Computed values

NaAgCdGeSe4 [I-4, no. 82] by r2SCAN -> minimum optical phonon frequency ω_min at the Γ point (imaginary modes negative) 28.35 1/cm
LiC2S2 [C2/m, no. 12] by MACE-MPA-0 (machine-learned potential) -> minimum optical phonon frequency ω_min at the Γ point (imaginary modes negative) 48.44 1/cm
CuBr3 [R-3m, no. 166] by PBEsol -> minimum optical phonon frequency ω_min at the Γ point (imaginary modes negative) 36.31 1/cm
Mg3La [Pm-3m, no. 221] by PBEsol -> minimum optical phonon frequency ω_min at the Γ point (imaginary modes negative) 126.2 1/cm
Ta4W3Al [Pmmm, no. 47] by EAM (force field) -> minimum optical phonon frequency ω_min at the Γ point (imaginary modes negative) 59.68 1/cm
Ga5AlP6 [P3m1, no. 156] by r2SCAN -> minimum optical phonon frequency ω_min at the Γ point (imaginary modes negative) 51.49 1/cm, mean phonon thermal conductivity κ_ph at a temperature of 300 K 68.54 W m⁻¹ K⁻¹, phonon thermal conductivity κ_ph in the plane normal to c at room temperature 78.52 W m⁻¹ K⁻¹, isotropic average of the lattice thermal conductivity tensor at room temperature in the absence of isotopic disorder 71.92 W m⁻¹ K⁻¹
AgBiF4 [I41/amd], +0.8% biaxial strain in the (001) plane by r2SCAN -> minimum optical phonon frequency ω_min at the Γ point (imaginary modes negative) 57.80 1/cm
TaVCrRu [P4mm] by HSEsol -> minimum optical phonon frequency ω_min at the Γ point (imaginary modes negative) 141.4 1/cm